PBE barriers and bonds in kinetic Monte Carlo run on Au deposited on strained Pd(100) (ε = −2%) at 310 K with a flux of 0.2 ML/s finished: log10 of the islands per cm² = 12.74, seed left bare at 1 ML = 4.79 %
PBE barriers and bonds in kinetic Monte Carlo run on Pd on Pd(100) at +2% strain, at 350 K and 0.02 ML/s finished: log10 of the islands per cm² = 13.03, seed left bare at 1 ML = 12.9 %